At the r2SCAN+rVV10 level, Au(111) [Fm-3m]/ZrO2(100) [Pca2_1], coincidence cell 4 shows a shortest film–substrate distance of 2.32 Å and an interface dipole of 0.441 eV.
At the MACE-MPA-0 (machine-learned potential) level, SrCaTiO4 (Cmcm, No. 63) (on the lattice of SrCaGeO4) shows a Hill shear modulus of 75.26 GPa, a polycrystalline Young's modulus (Hill) of 195.9 GPa, a Poisson's ratio (Voigt–Reuss–Hill average) of 0.302, a longitudinal wave velocity of the polycrystalline aggregate of 7.727 km s⁻¹, a transverse elastic wave velocity in the polycrystal of 4.117 km s⁻¹ and a Θ_D (elastic) of 585.5 K.
At the r²SCAN level, a (111)-oriented rock-salt CrN surface (a half layer of N termination above Cr, from the bulk band edges) shows a surface EA of 5.7 eV.
According to r2SCAN + spin-orbit coupling, holes in In2O3 (Pnma, No. 62) (remark: The undoped crystal's own electrons and holes change the coefficient by 10 μV/K or more up to 10¹⁸ per cm³ at 600 K and up to 10¹⁹ at 900 K, and the second set's often at heavier doping and lower temperature too. Those values, of which some even have their sign reversed, hang on the gap, and on giving electrons and holes the same relaxation time. r2SCAN usually makes a gap too narrow. HSE06 gives these bands a gap of 1.68 eV) has a S (900 K, doping 1e+18 cm⁻³) of -393 uV/K, a S (900 K, doping 1e+19 cm⁻³) of 510 uV/K, a S (900 K, doping 1e+20 cm⁻³) of 479 uV/K and a S (900 K, doping 1e+21 cm⁻³) of 285 uV/K.
According to phonons alone in r2SCAN, at 300 K, Sc2PS (R-3m, No. 166) has a r2SCAN electron mean free path at 300 K of 9.4 nm.
At the the Boltzmann equation for a metal (on r2SCAN's electron-phonon coupling, with PBEsol's spin-orbit correction) level, Hf2NbHgB4 (R-3m) (spin-orbit: if heavy) shows a phonon-limited electrical resistivity at 300 K of 14.78 μΩ cm, a ρ_ph(300 K) along the best-conducting direction (r2SCAN, SOC-corrected where applicable) of 11.00 μΩ cm, a resistivity anisotropy ρ_max/ρ_min (r2SCAN, with any spin-orbit correction) of 4.29, an electron λ_mfp (300 K, r2SCAN, any SOC correction applied) of 11.5 nm, a Drude relaxation time at 300 K (r2SCAN, with any spin-orbit correction) of 17.2 fs and a r2SCAN resistivity of a square wire of width 8 nm at 300 K, including any spin-orbit correction of 21.2 μΩ cm.
According to r²SCAN, Ba3MnN3 (P6_3/m, No. 176) has a net magnetization of 0.0 Bohr magnetons per atom.
At the r²SCAN level, MnV2Se2S2 (C2/m) shows a mean phonon frequency ⟨ω⟩ for Mn atoms of 131 1/cm, a mean phonon frequency ⟨ω⟩ for V atoms of 217 1/cm, a mean phonon frequency ⟨ω⟩ for Se atoms of 164 1/cm and a mean phonon frequency ⟨ω⟩ for S atoms of 240 1/cm.
According to r²SCAN, KBa2IrO4 (I4/mmm) has a volume per atom of 18 Å³/atom.
According to optB88-vdW, a neutral vacant O site (site 1 of 2) in LiRuO3 (C2/m, No. 12) (30-atom cell, from the pure elements) (remark: doubtful: it includes the strain energy of another functional's geometry) has a formation energy E_f of 3.4 eV.
At the r²SCAN level, La2Rh4PtB4 (Fmmm, No. 69) shows a V_zz(La) of -21.6 ×10²¹ V/m², a La-site field-gradient asymmetry parameter of 0.84, a magnitude of e²qQ/h at the La site of 108 MHz, a max. NQR freq. (La) of 21.3 MHz and a V_zz(B) of 0.48 ×10²¹ V/m².
According to r2SCAN+U, K3CrO4 (Fmm2, No. 42) has a paramagnetic Curie temperature θ_p of -4.3 K.
According to r²SCAN, PdGa2Sn (P2_1/m, No. 11) has a distance between the nearest palladium and gallium atoms of 2.61 Å and a distance between the nearest palladium and tin atoms of 2.73 Å.
According to r²SCAN, Rb2K3TeO6 (C2/m) has a net magnetization of 0.1 Bohr magnetons per atom.
According to r2SCAN+U, Ba2MnTaO6 (Pnma, No. 62) has a stiffness coefficient c11 of 253 GPa, a stiffness coefficient c12 of 111 GPa, a stiffness coefficient c13 of 53.7 GPa, a stiffness coefficient c22 of 268 GPa, a stiffness coefficient c23 of 102 GPa and a stiffness coefficient c33 of 238 GPa.
At the HSE level, NbRuCuAl (F-43m) shows a volume per atom of 14 Å³/atom.